Computed values

ThCr2Si2-type BaPd₂As₂; DFT-LDA; unit cell volume 201.2 Å³; number of formula units Z 2; volume per atom 20.12 Å³
LiNbO₃ in P4mm; HSE06 hybrid DFT; unit cell volume 62.12 Å³; number of formula units Z 1; volume per atom 12.42 Å³